First-principles data

AgCu7 [Fm-3m]
functional: hybrid DFT (HSE06)
remark: doubtful: it includes the strain energy of another functional's geometry
enthalpy of formation: 0.06 eV atom⁻¹

face-centered cubic Au(111)/cubic ZnS(110) interface, fit 2
functional: r2SCAN+rVV10
remark: this method failed a lab check: work of separation
separation work: 0.786 J m-2

La3TiBi5 [P63/mcm], (0001) surface, ending in La3Bi3 over TiBi2 and, on the other side, ending in TiBi2 over La3Bi3
functional: r2SCAN+rVV10
average surface energy: 0.99 J m-2
azimuthally averaged mean surface stress (tensile > 0): 0.3 N/m

HfGe2 [Cmcm]
functional: DFT (r2SCAN)
calculated density: 10.07 g/cm3
decomposition energy (negative if stable): -20 meV per atom
cohesive energy (E_coh): 5.19 eV atom⁻¹
DOS at the Fermi level: 0.26 per eV per atom

Y₃Pt₂Si₃ [Cmcm]
functional: DFT (r2SCAN)
remark: metallic, and in good metals electrons carry most of the heat
Pugh's ductility index (B/G): 1.65
longitudinal sound velocity: 5.11 km/s
transverse sound velocity: 2.96 km/s
average sound velocity: 3.28 km/s
Debye temperature TD: 363 K
amorphous limit of the lattice thermal conductivity: 0.84 W/m·K

La₂SnO₅ [Pbam]
functional: DFT (r2SCAN)
formation energy relative to the convex hull: 80 meV per atom
cohesive energy (E_coh): 6.17 eV atom⁻¹
calculated density: 7.26 g/cm3
energy of formation including the spin-orbit interaction: -3.003 eV atom⁻¹

tarbuttite (Zn₂(PO₄)(OH)), hole carriers
functional: HSE06+SOC
300 K Seebeck coefficient when doped to 1e+18 carriers per cubic centimeter: 724 uV/K
300 K Seebeck coefficient when doped to 1e+19 carriers per cubic centimeter: 526 uV/K
300 K Seebeck coefficient when doped to 1e+20 carriers per cubic centimeter: 329 uV/K
300 K Seebeck coefficient when doped to 1e+21 carriers per cubic centimeter: 143 uV/K

FeCl₂·2H₂O [C2/m]
functional: r2SCAN+U+rVV10
G: 10.7 GPa
Young's modulus E: 28.7 GPa
Poisson ratio (ν): 0.34
calculated density: 2.48 g/cm3
bulk modulus −V(∂P/∂V): 25.7 GPa
universal anisotropy index A^U: 2.4
observed: density 2.39 g/cm³ (monoclinic, 298 K)

B2 InLa
functional: PET-OMAD-S (machine-learned potential)
atomic volume: 29.3 A^3/atom

ScAs [P63/mmc], Ti substituting for Sc, 1 in 16
functional: SG4
substitutional energy: 0.87 eV

Y5Ir3 [P4/ncc]
functional: DFT (r2SCAN)
Y-projected ⟨ωph⟩: 132 cm⁻¹
Ir-projected ⟨ωph⟩: 85 cm⁻¹

BiGeTe₃ [C2/m], at T = 300 K
functional: r2SCAN+rVV10
phonon frequency below which 50% of the heat is carried for a grain size of 100 nm: 39 cm⁻¹
phonon frequency below which 90% of the heat is carried for a grain size of 100 nm: 114 cm⁻¹

Pb2Zn2SeSTe2 [Pm]
functional: DFT (r2SCAN)
enthalpy of formation: -0.57 eV atom⁻¹

Sc₂FeSn₂ [C2/m]
functional: DFT (r2SCAN)
n(Sc 3d) per atom summed over filled states: 1.9
band center ε_3d − EF of occupied Sc states: -1.63 eV
n(Fe 3d) per atom summed over filled states: 6.8
band center ε_3d − EF of occupied Fe states: -2.39 eV
n(Sn 5s) per atom summed over filled states: 1.4
band center ε_5s − EF of occupied Sn states: -7.98 eV

wurtsalt ZnZrN2 [P3m1]
functional: derived from AMSET without the carriers' screening of phonons (r2SCAN's bands fitted to HSE06's, with spin-orbit coupling), and from the phonons' Boltzmann equation (r2SCAN)
peak p-type ZT at 600 K with the lattice thermal conductivity scaled from 300 K: 0.134

Sm₂Pd₂Cd [P4/mbm]
functional: DFT (r2SCAN)
electric field gradient Vzz at Pd: 9.64 ×10²¹ V/m²
EFG asymmetry (Pd): 0.49
absolute value of the nuclear quadrupole coupling constant of palladium: 154 MHz
highest nuclear quadrupole resonance frequency of palladium: 44.2 MHz
electric field gradient Vzz at Cd: 5.98 ×10²¹ V/m²
EFG asymmetry (Cd): 0.00